DFT results

compound; symmetry; case; method; remark; result
In2O3 glass; -; interstitial C atom, site-averaged; HSE; "this method failed its lab check; a learned potential made the glass; often metastable"; "(2+/4+) charge transition level above the VBM 2.23 eV; (2+/4+) charge transition level below the CBM -0.15 eV"
PrAg5Al7; Imm2, #44; -; r²SCAN; 4f levels left out; calculated VBM–CBM gap 0.0 eV